r2SCAN predicts that Pt₂PdCa₆ (Immm, #71) has an absorption of a small sphere in water (400 to 700 nm) of 44 μm²/μm³ and an absorption of a small sphere in water (700 to 1350 nm) of 4.6 μm²/μm³. r2SCAN gives AgRhBa₂ (P2₁/m, #11) an absorption of a small sphere in water (400 to 700 nm) of 17 μm²/μm³ and an absorption of a small sphere in water (700 to 1350 nm) of 5.9 μm²/μm³. r2SCAN gives Sc8C3S4F (R-3m) an absorption of a small sphere in water (400 to 700 nm) of 13 μm²/μm³ and an absorption of a small sphere in water (700 to 1350 nm) of 15 μm²/μm³. r2SCAN gives Au₈Ag₂Nb (C2/m, #12) an absorption of a small sphere in water (400 to 700 nm) of 12 μm²/μm³ and an absorption of a small sphere in water (700 to 1350 nm) of 3.1 μm²/μm³. r2SCAN predicts that Al₇AgSr₂ (P4mm, #99) has an absorption of a small sphere in water (400 to 700 nm) of 11 μm²/μm³ and an absorption of a small sphere in water (700 to 1350 nm) of 4.6 μm²/μm³. r2SCAN gives Ga₂PtMg₆ (P-62m, #189) an absorption of a small sphere in water (400 to 700 nm) of 11 μm²/μm³ and an absorption of a small sphere in water (700 to 1350 nm) of 3.0 μm²/μm³. r2SCAN gives Ni₆La₁₂Te (Im-3, #204) an absorption of a small sphere in water (400 to 700 nm) of 19 μm²/μm³ and an absorption of a small sphere in water (700 to 1350 nm) of 5.5 μm²/μm³. r2SCAN predicts that AuRhMg₂ (P4/mmm, #123) has an absorption of a small sphere in water (400 to 700 nm) of 21 μm²/μm³ and an absorption of a small sphere in water (700 to 1350 nm) of 3.5 μm²/μm³.